First-principles data

compound  symmetry  theory  unit-cell volume (Z = 2) [Å³]
Ti6O11(OH)2  C2/m  r²SCAN  506.9